Simulation summary

1. Al2PAs [P3m1]: r2SCAN+D3(BJ) cell volume V (4 atoms) 85.85 Å³